Calculated properties

| compound | space group | case | functional | remark | result |
|---|---|---|---|---|---|
| niobium ditelluride | P63/mmc, No. 194 | - | r2SCAN+rVV10 | - | enthalpy of formation -0.53 eV atom⁻¹ |
| Co3InSnS2 | R-3m | at 600 K | r²SCAN | - | cubic force at classical thermal amplitudes (% of harmonic) 24; four-phonon percentage of the total scattering rate of heat-carrying phonons 19; 100 × κC/(κP + κC) 8 |
| erbium hydroxide(10-11) slab | P63/m, No. 176 | terminated by a half-occupied layer of H over O, a half-occupied layer of H and O | r²SCAN | - | surface formation energy 0.51 J/m2 |
| SnCeK2Te4 | P2/m, No. 10 | - | r2SCAN+rVV10 | - | magnetic moment 0.12 μB/atom |
| Sc6C3N10 | C2/m, No. 12 | - | r²SCAN | - | mean atomic volume 11.8 Å³ per atom |
| GaAlN2 | Pmc21 | interstitial N | r2SCAN with HSE06 band edges | further charges may be stable | charge-state transition level (3+/2+) under the CBM 4.19 eV; charge-state transition level (2+/+) under the CBM 3.95 eV; charge-state transition level (+/0) referenced to the VBM 2.31 eV; charge-state transition level (+/0) under the CBM 2.07 eV |
| AlGaHgSe2S2 | C2, No. 5 | - | r2SCAN+rVV10 shifted to the HSE06 gap | - | static refractive index n(0) 2.51; electronic part of the relative permittivity (εel) 6.30; refractive index at 589 nm 2.71; birefringence Δn at long wavelengths 0.091; Δn at 589 nm 0.150; lowest photon energy with direct absorption coefficient α_dir ≥ 1 μm⁻¹ 2.46 eV |
| YSmRb2Te4 | P2/m, No. 10 | - | r2SCAN+rVV10 | - | effective mass of electrons 0.51 m_0 |
| alpha-calcium silicon nitride | - | point defect C_N, site 8c at 0.15 0.72 0.04, in the growth that favours it most | r2SCAN with HSE06 band edges | - | defect formation energy ΔHD,q (q = +1, EF = EV) 0.73 eV; defect formation energy ΔHD,q (q = 0, EF = EV) 1.88 eV; defect formation energy ΔHD,q (q = -1, EF = EV) 3.72 eV |
| GaTa3C | Cmcm, No. 63 | - | optB88-vdW | - | calculated band-gap energy 0.00 eV |
| Ti5Si(100) slab | Cmmm, No. 65 | 9.8 Å film | r2SCAN+rVV10 | - | E_vac − EF 4.02 eV |
| Heusler TiPd2Al | Fm-3m | Mo substituting for Ti, 1 in 8 | r²SCAN | - | unit-cell parameter a 6.211 Å; average bond length at the dopant site (8 nearest neighbors) 2.761 Å; relative change in mean atomic volume 0.023 % |